First-principles data

When As4 B5 N1 in Imm2, orthorhombic is calculated with HSE, the volume of the unit cell is 237.3 Å³ and the number of atoms in the cell is 20.
When cubic perovskite cesium calcium chloride is calculated with r²SCAN, the cell volume is 158.7 Å³ and the number of formula units Z is 1.